| crystal | symmetry | case | method | remark | result |
|---|---|---|---|---|---|
| orthorhombic Ba(SCN)Cl·H2O | Pnma | - | r2SCAN with spin–orbit coupling | - | spin splitting of the valence band 0.00 meV; valence-band spin-splitting strength αv 0.00 eV Å; energy separation of the spin-split conduction bands 0.00 meV; CB spin-splitting coefficient α 0.00 eV Å |
| Ga5SbAs4 | I-4 | - | PBEsol | - | E_form -0.27 eV/atom |
| monoclinic Pt6Rh2CoSc3 | C2/m | - | optB88-vdW | - | magnetic moment 0.14 μB per atom |
| tetragonal CuThAsO | P4/nmm | - | r2SCAN | - | E_form -2.11 eV/atom |
| rhombohedral V2CaBa2O8 | R-3m | - | r2SCAN | - | hydrostatic pressure coefficient of the energy gap 17.8 meV/GPa; calculated band-gap deformation potential dE_g/d ln V -1.45 eV; calculated slope of the minimum direct gap vs. ln(V/V0) -1.55 eV; bulk modulus (K) 81.8 GPa |
| alpha-TiNBr | Pmmn | C incorporated on the N sublattice, in equilibrium with the phases into which the crystal would decompose | r2SCAN+rVV10 with HSE06 band edges | further charges may be stable | formation energy at the VBM for charge state +1 2.25 eV; formation energy at the VBM for charge state 0 3.55 eV; formation energy at the VBM for charge state -1 3.58 eV |
| rhombohedral WIn6O12 | R-3 | - | HSE06 | - | calculated lowest direct bandgap 3.72 eV |
| hexagonal SnFe3 | P6_3/mmc | +0.5% uniaxial strain along [1-100] | PBEsol+DMFT | - | largest persistent d-electron local moment in the paramagnet 1.655 μ_B; largest instantaneous d-shell magnetic moment 2.254 μ_B; quasiparticle mass renormalization 4.316 |